We ran r2SCAN on NaNO3 [Ama2] and found that its ε(0) is 7.1. Experimentally, NaNO3 (phase not stated) has a static permittivity of 6.85 (292 K, at 100 kHz).